Calculated properties

According to r2SCAN, V₅Zn (C2/m, #12) has a convex hull distance ΔE_hull of 40 meV atom⁻¹, a cohesive energy (E_coh) of 4.13 eV atom⁻¹, a density of states at the Fermi energy of 0.87 per eV per atom, a Sommerfeld constant without mass enhancement of 12.30 mJ/(mol K²) and a density of 6.64 g/cm^3.

According to r2SCAN, quasi-skutterudite Sr₃Ir₄Sn₁₃ has a convex hull distance ΔE_hull of 0.0 meV atom⁻¹, a cohesive energy (E_coh) of 4.27 eV atom⁻¹, a density of states at the Fermi energy of 0.50 per eV per atom, a Sommerfeld constant without mass enhancement of 23.4 mJ/(mol K²), a density of 8.89 g/cm^3 and an energy of formation including the spin-orbit interaction of -0.447 eV atom⁻¹.

At the r2SCAN level, Ba₃PtAu (Cmmm, #65) shows a convex hull distance ΔE_hull of 69 meV atom⁻¹, a cohesive energy (E_coh) of 3.72 eV atom⁻¹, a density of states at the Fermi energy of 0.79 per eV per atom, a Sommerfeld constant without mass enhancement of 9.30 mJ/(mol K²), a density of 6.87 g/cm^3 and an energy of formation including the spin-orbit interaction of -0.647 eV atom⁻¹.

According to r2SCAN, La2Ru12Si7 (P-6) has a convex hull distance ΔE_hull of 63 meV atom⁻¹, a cohesive energy (E_coh) of 6.10 eV atom⁻¹, a density of states at the Fermi energy of 0.86 per eV per atom, a Sommerfeld constant without mass enhancement of 42.8 mJ/(mol K²) and a density of 8.80 g/cm^3.

According to r2SCAN, Ni₃Al₄ (Ia3̄d, #230) has a convex hull distance ΔE_hull of 0.0 meV atom⁻¹, a cohesive energy (E_coh) of 4.70 eV atom⁻¹, a density of states at the Fermi energy of 0.32 per eV per atom, a Sommerfeld constant without mass enhancement of 5.32 mJ/(mol K²) and a density of 5.21 g/cm^3.

At the r2SCAN level, Ba₂PdZnAl₆ (R3̄m, #166) shows a convex hull distance ΔE_hull of 52 meV atom⁻¹, a cohesive energy (E_coh) of 3.50 eV atom⁻¹, a density of states at the Fermi energy of 0.29 per eV per atom, a Sommerfeld constant without mass enhancement of 6.8 mJ/(mol K²) and a density of 4.30 g/cm^3.

According to r2SCAN, Mg3Rh4Zn (R-3m) has a convex hull distance ΔE_hull of 2 meV atom⁻¹, a cohesive energy (E_coh) of 4.01 eV atom⁻¹, a density of states at the Fermi energy of 0.47 per eV per atom, a Sommerfeld constant without mass enhancement of 8.80 mJ/(mol K²) and a density of 7.97 g/cm^3.

According to r2SCAN, Co₄Ga₃Ge (R3, #146) has a convex hull distance ΔE_hull of 50 meV atom⁻¹, a cohesive energy (E_coh) of 4.03 eV atom⁻¹, a density of states at the Fermi energy of 0.77 per eV per atom, a Sommerfeld constant without mass enhancement of 14.48 mJ/(mol K²) and a density of 8.82 g/cm^3.

At the r2SCAN level, CeNi₂Ge₂ (I4/mmm, #139) shows a convex hull distance ΔE_hull of 18 meV atom⁻¹, a cohesive energy (E_coh) of 4.89 eV atom⁻¹, a density of states at the Fermi energy of 0.98 per eV per atom, a Sommerfeld constant without mass enhancement of 11.55 mJ/(mol K²) and a density of 8.03 g/cm^3. Measurements on CeNi2Ge2 (I4/mmm) find a Sommerfeld coefficient of 350 mJ/(mol K²) (heavy-fermion low-temperature C/T).

According to r2SCAN, MgMnGa (P2₁/m, #11) has a convex hull distance ΔE_hull of 24 meV atom⁻¹, a cohesive energy (E_coh) of 2.75 eV atom⁻¹, a density of states at the Fermi energy of 0.29 per eV per atom, a Sommerfeld constant without mass enhancement of 2.04 mJ/(mol K²) and a density of 4.80 g/cm^3.

At the r2SCAN level, Y₃Ir₈Cu (R3m, #160) shows a convex hull distance ΔE_hull of 75 meV atom⁻¹, a cohesive energy (E_coh) of 6.68 eV atom⁻¹, a density of states at the Fermi energy of 0.82 per eV per atom, a Sommerfeld constant without mass enhancement of 23.3 mJ/(mol K²), a density of 14.88 g/cm^3 and an energy of formation including the spin-orbit interaction of -0.588 eV atom⁻¹.

At the r2SCAN level, HfZr6Bi2 (P-62m) shows a convex hull distance ΔE_hull of 60 meV atom⁻¹, a cohesive energy (E_coh) of 5.24 eV atom⁻¹, a density of states at the Fermi energy of 0.56 per eV per atom, a Sommerfeld constant without mass enhancement of 11.88 mJ/(mol K²), a density of 8.86 g/cm^3 and an energy of formation including the spin-orbit interaction of -0.208 eV atom⁻¹.

According to r2SCAN, Zr₂Fe₁₅Al₂ (R3̄m, #166) has a convex hull distance ΔE_hull of 94 meV atom⁻¹, a cohesive energy (E_coh) of 4.72 eV atom⁻¹, a density of states at the Fermi energy of 0.65 per eV per atom, a Sommerfeld constant without mass enhancement of 29.1 mJ/(mol K²) and a density of 7.04 g/cm^3.

According to r2SCAN, Ba₂Au₃Ga₄Si (P4̄m2, #115) has a convex hull distance ΔE_hull of 38 meV atom⁻¹, a cohesive energy (E_coh) of 3.58 eV atom⁻¹, a density of states at the Fermi energy of 0.51 per eV per atom, a Sommerfeld constant without mass enhancement of 12.1 mJ/(mol K²), a density of 8.66 g/cm^3 and an energy of formation including the spin-orbit interaction of -0.561 eV atom⁻¹.

At the r2SCAN level, Ca₂AgAu₄Ga₃ (P4̄m2, #115) shows a convex hull distance ΔE_hull of 39 meV atom⁻¹, a cohesive energy (E_coh) of 3.46 eV atom⁻¹, a density of states at the Fermi energy of 0.39 per eV per atom, a Sommerfeld constant without mass enhancement of 9.3 mJ/(mol K²), a density of 9.52 g/cm^3 and an energy of formation including the spin-orbit interaction of -0.551 eV atom⁻¹.

At the r2SCAN level, Cu₅Ag₂ (I4/mmm, #139) shows a convex hull distance ΔE_hull of 59 meV atom⁻¹, a cohesive energy (E_coh) of 3.54 eV atom⁻¹, a density of states at the Fermi energy of 0.28 per eV per atom, a Sommerfeld constant without mass enhancement of 4.62 mJ/(mol K²) and a density of 9.63 g/cm^3.